DFT results

DFT (r2SCAN) predicts that B2CoFeSc [I-4m2] has a Bader volume averaged over Sc sites of 9.3 Å3, a Bader volume averaged over Fe sites of 10.6 Å3, a Bader volume averaged over Co sites of 11.3 Å3 and a Bader volume averaged over B sites of 10.2 Å3.
DFT (r2SCAN) gives lithium potassium sulfate (KLiSO4) [Pna2_1] a Bader volume averaged over K sites of 19.9 Å3, a Bader volume averaged over Li sites of 3.0 Å3, a Bader volume averaged over S sites of 3.5 Å3 and a Bader volume averaged over O sites of 17.1 Å3.
DFT (r2SCAN) gives CoHf [Immm] a Bader volume averaged over Hf sites of 14.0 Å3 and a Bader volume averaged over Co sites of 17.5 Å3.
DFT (r2SCAN) gives titanium nitride (TiN) [R3m] a Bader volume averaged over Ti sites of 8.1 Å3 and a Bader volume averaged over N sites of 11.1 Å3.
DFT (r2SCAN) predicts that CeINbO4 [C2/m] has a Bader volume averaged over Ce sites of 17.1 Å3, a Bader volume averaged over Nb sites of 10.8 Å3, a Bader volume averaged over O sites of 16.2 Å3 and a Bader volume averaged over I sites of 43.6 Å3.
DFT (r2SCAN) gives BiSnTi6 [Pm-3] a Bader volume averaged over Ti sites of 14.9 Å3, a Bader volume averaged over Sn sites of 28.9 Å3 and a Bader volume averaged over Bi sites of 30.1 Å3.
r²SCAN+rVV10 gives BaSrZn3 [Cmcm] a Bader volume averaged over Ba sites of 37.0 Å3, a Bader volume averaged over Sr sites of 20.8 Å3 and a Bader volume averaged over Zn sites of 29.4 Å3.
DFT (r2SCAN) gives ZrAuAl [P-62m] a Bader volume averaged over Zr sites of 14.7 Å3, a Bader volume averaged over Au sites of 31.6 Å3 and a Bader volume averaged over Al sites of 9.4 Å3.
DFT (r2SCAN) predicts that RhRuNbO6 [P-31c] has a Bader volume averaged over Rh sites of 11.6 Å3, a Bader volume averaged over Ru sites of 10.5 Å3, a Bader volume averaged over Nb sites of 8.9 Å3 and a Bader volume averaged over O sites of 10.9 Å3.
r²SCAN+rVV10 gives Cr2Te4Zn [Fd-3m] a Bader volume averaged over Zn sites of 17.2 Å3, a Bader volume averaged over Cr sites of 12.1 Å3 and a Bader volume averaged over Te sites of 35.2 Å3.
r²SCAN+rVV10 gives BaBi2CdCs2 [Pmc2_1] a Bader volume averaged over Cs sites of 39.4 Å3, a Bader volume averaged over Ba sites of 30.7 Å3, a Bader volume averaged over Cd sites of 29.7 Å3 and a Bader volume averaged over Bi sites of 52.7 Å3.
DFT (r2SCAN) gives Pd9Sr2Y [R-3m] a Bader volume averaged over Sr sites of 17.3 Å3, a Bader volume averaged over Y sites of 16.4 Å3 and a Bader volume averaged over Pd sites of 19.5 Å3.
r²SCAN+rVV10 gives C2H5N9Te [P2_1/c] a Bader volume averaged over C sites of 10.2 Å3, a Bader volume averaged over H sites of 6.4 Å3, a Bader volume averaged over N sites of 13.8 Å3 and a Bader volume averaged over Te sites of 19.4 Å3.
r²SCAN+rVV10 predicts that InSe3 [P1] has a Bader volume averaged over In sites of 20.5 Å3 and a Bader volume averaged over Se sites of 31.7 Å3.
DFT (r2SCAN) gives B5CdEuO10 [P2_1/c] a Bader volume averaged over Eu sites of 15.0 Å3, a Bader volume averaged over Cd sites of 13.9 Å3, a Bader volume averaged over B sites of 1.3 Å3 and a Bader volume averaged over O sites of 12.7 Å3.
r²SCAN+rVV10 gives BaPdSr [P3m1] a Bader volume averaged over Ba sites of 42.0 Å3, a Bader volume averaged over Sr sites of 39.1 Å3 and a Bader volume averaged over Pd sites of 44.8 Å3.
DFT (r2SCAN) predicts that CFeGaV [P-3m1] has a Bader volume averaged over V sites of 9.3 Å3, a Bader volume averaged over Fe sites of 9.8 Å3, a Bader volume averaged over Ga sites of 16.2 Å3 and a Bader volume averaged over C sites of 9.6 Å3.
DFT (r2SCAN) predicts that TaNi2B2 [I4/mmm] has a Bader volume averaged over Ta sites of 11.7 Å3, a Bader volume averaged over Ni sites of 9.8 Å3 and a Bader volume averaged over B sites of 8.4 Å3.
DFT (r2SCAN) predicts that Ni4VZn [C2/m] has a Bader volume averaged over V sites of 9.6 Å3, a Bader volume averaged over Ni sites of 11.6 Å3 and a Bader volume averaged over Zn sites of 10.8 Å3.
DFT (r2SCAN) gives Li3S6Sr2U [C2/m] a Bader volume averaged over Li sites of 4.1 Å3, a Bader volume averaged over Sr sites of 18.7 Å3, a Bader volume averaged over U sites of 18.1 Å3 and a Bader volume averaged over S sites of 34.6 Å3.
DFT (r2SCAN) gives GaRhZr4 [I422] a Bader volume averaged over Zr sites of 18.9 Å3, a Bader volume averaged over Rh sites of 23.3 Å3 and a Bader volume averaged over Ga sites of 20.7 Å3.
DFT (r2SCAN) predicts that AgAu5 [P-62m] has a Bader volume averaged over Ag sites of 15.2 Å3 and a Bader volume averaged over Au sites of 18.0 Å3.
r²SCAN+rVV10 predicts that Rb3La2NpTe6 [C2/m] has a Bader volume averaged over Rb sites of 30.1 Å3, a Bader volume averaged over La sites of 23.9 Å3, a Bader volume averaged over Np sites of 24.4 Å3 and a Bader volume averaged over Te sites of 52.7 Å3.
r²SCAN+rVV10 gives C12H11IN2O [P-1] a Bader volume averaged over C sites of 9.9 Å3, a Bader volume averaged over H sites of 6.4 Å3, a Bader volume averaged over O sites of 16.4 Å3, a Bader volume averaged over N sites of 13.6 Å3 and a Bader volume averaged over I sites of 47.0 Å3.